Simulation summary

crystal	symmetry	functional	result
cobalt monosilicide	Pnma	HSE12	cell volume (8 atoms) 88.28 Å³
platinum disulphide	R-3m	r2SCAN+D4	cell volume (hexagonal axes, Z = 3) 179.8 Å³; volume per atom 19.98 Å³